Computed values

formula & space group & theory & result \\
\hline
orthorhombic BiSbOTe$_{2}$ & Cmc2$_{1}$ & DFT (r2SCAN) & volume of the unit cell 565.1 Å³; number of atoms in the cell 20; volume per atom 28.26 Å³ \\
trigonal Al$_{2}$AsBi & P3m1 & DFT (PBE) & volume of the unit cell (4 atoms) 112.3 Å³; volume per atom 28.08 Å³ \\
Rh3Ni2 & C2/m & PET-OMat-S (machine-learned potential) & volume of the unit cell (Z = 2) 128.2 Å³; volume per atom 12.82 Å³ \\
triclinic C$_{8}$H$_{20}$Cu$_{2}$I$_{2}$N$_{4}$S$_{4}$ & P$\bar{1}$ & r2SCAN+D3(BJ) & volume of the unit cell (Z = 1) 482.3 Å³ \\
tetragonal SrAl$_{2}$ZrO$_{6}$ & P4/mmm & SevenNet-l3i5 (machine-learned potential) & volume of the unit cell (10 atoms) 103.2 Å³ \\
CuTeCl6 & C2 & DFT (r2SCAN) & volume of the unit cell 449.3 Å³; number of atoms in the cell 16 \\
rhombohedral InGa$_{2}$AlSb$_{4}$ & R3m & PET-MAD-S 1.6 (machine-learned potential) & volume of the unit cell (hexagonal axes) 733.7 Å³; number of formula units Z 3 \\
orthorhombic BaZn$_{2}$O$_{3}$ & Immm & r2SCANh & volume of the unit cell 158.3 Å³; number of formula units Z 2 \\
monoclinic Ra$_{3}$Ga$_{3}$NbSi$_{2}$O$_{14}$ & C2 & DFT (r2SCAN) & volume of the unit cell 675.3 Å³; number of atoms in the cell 46 \\
tetragonal ZrAgGa$_{2}$ & P4/mmm & hybrid DFT (HSE06) & volume of the unit cell 70.52 Å³; number of atoms in the cell 4 \\
B3AsSe2 & P-3m1 & r2SCAN+rVV10 & volume of the unit cell (Z = 2) 185.3 Å³; volume per atom 15.44 Å³ \\
orthorhombic LaAu & Cmcm & DFT (r2SCAN) & volume of the unit cell 221.8 Å³; number of atoms in the cell 8; volume per atom 27.73 Å³ \\
monoclinic KCd$_{2}$MoF$_{8}$ & P2/m & r2SCAN+U & volume of the unit cell 185.5 Å³; number of atoms in the cell 12 \\
rhombohedral MgTi$_{3}$Co$_{4}$ & R$\bar{3}$m & EAM (force field) & volume of the unit cell (hexagonal axes) 357.9 Å³; number of atoms in the cell 24; volume per atom 14.91 Å³ \\
W3Ti2Si4 & C2/m & DFT (r2SCAN) & volume of the unit cell 260.8 Å³; number of atoms in the cell 18 \\
Ag5RhCo6Al4 & Fmm2 & PET-OMat-S (machine-learned potential) & volume of the unit cell 894.1 Å³; number of formula units Z 4; volume per atom 13.97 Å³ \\
AgGa5S8 & P-42m & DFT (r2SCAN) & volume of the unit cell 305.5 Å³; number of atoms in the cell 14 \\
BiAuS2 & C2/m & rev-vdW-DF2 & volume of the unit cell (Z = 4) 401.4 Å³ \\
BaAu5 & P6/mmm & DFT (r2SCAN) & volume of the unit cell (6 atoms) 133.5 Å³ \\
GeSi3 & P3m1 & DFT (PBEsol) & volume of the unit cell (4 atoms) 82.98 Å³ \\
TmGdCo12P7 & P-6 & PBE+U & volume of the unit cell (21 atoms) 251.4 Å³ \\
orthorhombic lanthanum gallate & Pnma & DFT (PBEsol) & volume of the unit cell (Z = 4) 234.8 Å³; volume per atom 11.74 Å³ \\
RhPo2 & Pa-3 & DFT (r2SCAN) & volume of the unit cell (12 atoms) 307.4 Å³ \\
wurtzite GaP & P63mc & MACE-MPA-0 (machine-learned potential) & volume of the unit cell 83.96 Å³; number of atoms in the cell 4 \\